Simulation summary

Pt6AuZn5 (Immm); r2SCAN, harmonic; top of the phonon spectrum by r2SCAN: 217 cm⁻¹; lowest phonon among the waves that double the cell (negative if imaginary) by r2SCAN: 40 cm⁻¹; ratio of the lowest phonon gap's upper edge to its lower (1 if there is no gap) by r2SCAN: 1; root-mean-square displacement of Pt along one axis at 0 K by r2SCAN: 0.03102 Å; mean force constant of Pt by r2SCAN: 149 N/m; root-mean-square displacement of Pt along one axis at 298 K by r2SCAN: 0.075 Å